Simulation summary

TASK gives NaNb3Te4O16 (P21/m) a calculated excess of the least direct gap over the band gap in TASK of 0.02 eV.